Simulation summary

r2SCAN gives Sc4ZrIn (Pmmm) a real part of the dielectric function at 633 nm of -3.6 and an imaginary permittivity ε″ at 633 nm of 18.
r2SCAN predicts that Y<sub>6</sub>CN<sub>2</sub> (C2/m) has a rigidity modulus of 36 GPa and a Young's modulus of elasticity of 94 GPa.
LDA predicts that MgP<sub>2</sub> (I4<sub>1</sub>22) (remark: without LO-TO splitting) has a highest phonon wavenumber at q = 0 (without LO–TO splitting) of 429 cm⁻¹.
r2SCAN+rVV10 predicts that glassy SiO<sub>2</sub>–GeO<sub>2</sub>–ZnO–TiO<sub>2</sub> (56 mol% SiO<sub>2</sub>, 25 mol% GeO<sub>2</sub>, 12 mol% ZnO, 7 mol% TiO<sub>2</sub>) (remark: a learned potential made the glass) has a harmonic specific heat at 100 K of 0.250 kJ/(kg K), a harmonic specific heat at 150 K of 0.370 kJ/(kg K), a harmonic specific heat at 200 K of 0.467 kJ/(kg K), a harmonic specific heat at 250 K of 0.548 kJ/(kg K), a harmonic specific heat at 300 K of 0.615 kJ/(kg K) and a harmonic specific heat at 400 K of 0.714 kJ/(kg K).
r2SCAN predicts that a Be substitutional on La in glassy La<sub>40</sub>O<sub>60</sub> (mean over sites, Fermi level at the valence band's top, against hcp Be and double hcp La) (remark: the same calculation in HSE06 failed its lab check; a learned potential made the glass) has a formation energy of the 0 charge state of 5.27 eV and a formation energy of the -1 charge state of 5.36 eV.
r2SCAN+rVV10 predicts that C<sub>12</sub>H<sub>15</sub>ClN<sub>2</sub>O<sub>5</sub> (P-1) has an n-type DOS effective mass of 11 m0, an electron effective density of states (Nc) at 300 K of 8.9e+20 cm^-3, an energy distance from the lowest conduction band to the next of 0.04 eV, a valence-band hole effective mass of 7.1 m0, a hole DOS effective mass of 7.2 m0 and an effective density of states in the valence band at 300 K of 4.9e+20 cm^-3.
r2SCAN+rVV10 predicts that Pd2S (I41/a) has a volume of 15.5 Å3/atom.
In the lab, ZnS (cubic, F-43m) shows a band gap of 3.8 eV (single crystal). vdW-DF3-opt2 gives 18R-zinc monosulfide (R3m) a calculated band gap of 2.06 eV.
PBEsol gives HfAuGa (F-43m) (+2% biaxial strain in the (001) plane) an E(ε) − E(0) of 7.678 meV per atom and a ⟨σ<sub>∥</sub>⟩ (tension positive) of 3.216 GPa.
B3LYP predicts that bytízite (Cu<sub>3</sub>SbSe<sub>3</sub>) has a calculated E<sub>g</sub> (direct) of 2.09 eV.
r2SCAN predicts that the 99Ru nuclear gamma resonance (NGR) spectrum of La<sub>2</sub>Ru<sub>2</sub>Cu (C2/c) has a ruthenium isomer shift referenced to metallic ruthenium of 0.07 mm/s, a ruthenium nuclear quadrupole coupling e²Qq of 0.49 mm/s, a zz component of the Ru electric-field-gradient tensor in its principal axis system of 6.28 ×10²¹ V/m² and a η<sub>Q</sub>(Ru) of 0.46.
r2SCAN+rVV10 gives a film of cubic Dy<sub>2</sub>O<sub>3</sub> (110) on cubic PbS (100) a work of separation of 0.808 J/m^2, a minimum distance across the interface d<sub>min</sub> of 2.31 Å and an interface dipole potential of -1.22 eV.
rSCAN gives CrGaB<sub>2</sub>O<sub>6</sub> (R-3) (+2.25% uniaxial strain along [0001], other dimensions held) (remark: doubtful) a directional harmonic mean hole mass ⟨1/m<sub>h</sub>*⟩⁻¹ of 3.309 m0.
r2SCAN predicts that Cs<sub>3</sub>HgZn<sub>2</sub>F<sub>9</sub> (P-3m1) has an energy offset between the first and second valence bands of 0.00 eV.
r2SCAN and r2SCAN+rVV10 predicts that MgAl2Te3Se (P1) has an index of refraction (polarization at polar angle 73° from z, azimuth −82° from x) of 2.434, an index of refraction (polarization at polar angle 89° from z, azimuth 9° from x) of 2.451 and an index of refraction (polarization at polar angle 17° from z, azimuth 102° from x) of 2.487.
In experiments on unstrained CrPt3 (Pm-3m), the ordered moment is 2.22 μB (for Cr, 300 K, ordered alloy). HSE06 gives L12 CrPt<sub>3</sub> (+1.5% biaxial strain in the (001) plane) a density of states within about 0.2 eV of the Fermi energy of 0.797 states/eV per atom, a spin polarization P close to the Fermi level of 33.09 %, a maximum local spin moment of 3.482 Bohr magnetons, an E(ε) − E(0) of -1.237 meV per atom and a ⟨σ<sub>∥</sub>⟩ (tension positive) of 2.284 GPa.